* rhombohedral manganese bismuth telluride (Bi₂MnTe₄) [R3̄m]: r2SCAN cell volume (hexagonal axes) 696.4 Å³, number of atoms in the cell 21, volume per atom 33.16 Å³
* MnTe2 [P63/mmc]: LDA (remark: doubtful) cell volume 130.8 Å³, number of formula units Z 2
* cubic zirconium iridium boride (Zr₂Ir₆B) [Fm3̄m]: PBE cell volume 534.6 Å³, number of atoms in the cell 36
* rhombohedral lanthanum manganese ruthenium oxide (La₂MnRuO₆) [R3̄]: r2SCAN+U cell volume (hexagonal axes, 30 atoms) 379.5 Å³
* rhombohedral K₂Ba₂Pt intermetallic [R3̄m]: r2SCAN cell volume (hexagonal axes, Z = 3) 855.5 Å³
* tetragonal TaSb₂N₃ [P4/mmm]: MS1 cell volume (Z = 1) 86.08 Å³
* trigonal indium gallium aluminum antimonide (InGa₂AlSb₄) [P3m1]: PBEsol cell volume 241.9 Å³, number of formula units Z 1, volume per atom 30.23 Å³
* tetragonal titanium niobium selenide (TiNbSe) [P4/nmm]: r2SCAN+rVV10 cell volume (6 atoms) 111.6 Å³